DFT results

## CaAuAs [P6_3/mmc, No. 194]
r²SCAN results
remark: may be too low, without LO-TO splitting
high-frequency edge of the phonon DOS: 229 cm⁻¹